{"formula": "tetragonal Al4Y5Ca", "sg": "P4/mmm", "xc": "DFT-r2SCAN", "interband ε2 (0.5 eV)": 44, "interband ε2 (0.75 eV)": 46, "interband ε2 (1 eV)": 31, "interband ε2 (1.25 eV)": 30, "interband ε2 (1.5 eV)": 34, "interband ε2 (2 eV)": 23}
{"formula": "orthorhombic Zn3AgMg2", "sg": "Fmmm", "xc": "DFT-r2SCAN", "interband ε2 (3 eV)": 8.6, "interband ε2 (5 eV)": 1.6}
{"formula": "orthorhombic InRh4Ti3", "sg": "Pmma", "xc": "DFT-r2SCAN", "interband ε2 (3 eV)": 26, "interband ε2 (5 eV)": 10}
{"formula": "monoclinic CoCr2V8", "sg": "C2/m", "xc": "DFT-r2SCAN", "interband ε2 (0.5 eV)": 99, "interband ε2 (0.75 eV)": 80, "interband ε2 (1 eV)": 65, "interband ε2 (1.25 eV)": 47, "interband ε2 (1.5 eV)": 40, "interband ε2 (2 eV)": 28}
{"formula": "SrLa3Ni", "sg": "Pm-3m", "xc": "DFT-r2SCAN", "interband ε2 (3 eV)": 8.6, "interband ε2 (5 eV)": 3.0}
{"formula": "Hf3NiRu2GaAl2", "sg": "Amm2", "xc": "DFT-r2SCAN", "interband ε2 (0.5 eV)": 59, "interband ε2 (0.75 eV)": 40, "interband ε2 (1 eV)": 29, "interband ε2 (1.25 eV)": 27, "interband ε2 (1.5 eV)": 33, "interband ε2 (2 eV)": 23}